Computed values

Formula & System & Theory & Heat of solution of Al on Si's site [eV] & Heat of solution of Al on Si's site at saturation [eV] & Change of volume by one atom of Al on Si's site [Å³] \\
\hline
Ti3P-type Ta$_3$Si & dilute Al dopant & r2SCAN & -0.39 & 0.53 & 3.1 \\